Simulation summary

[RPBE] ErAsSe (Pnma), (100) surface (remark: on (100), C nearest to Er, O to Er and Se): activation barrier E_a for dissociating gaseous CO₂ on the surface, calculated with the RPBE functional = 3.614 eV, transition-state energy E_TS for dissociative adsorption of CO₂ with the RPBE functional = 3.61 eV